Simulation summary

Calculations on the Ca-Ni-Al compound CaNi3Al2 (space group P6/mmm) with PET-OMat, by thermodynamic integration yield a melting point predicted by a universal machine-learning interatomic potential of 1201 K, a melting enthalpy ΔH_m from a foundation-model potential of 106.8 kJ/mol and a relative volume change upon melting from a universal machine-learning interatomic potential of 4.9 %. Calculations on the Ba-Pd-Al compound Ba2Pd2Al3 (space group C2/m) with r²SCAN yield an energy above the convex hull of 26 meV per atom, a cohesive energy per atom of 3.91 eV per atom, a density of states at the Fermi level of 0.56 per eV per atom, a Sommerfeld constant without mass enhancement of 9.31 mJ/(mol K²) and a density ρ of 5.52 g/cm³.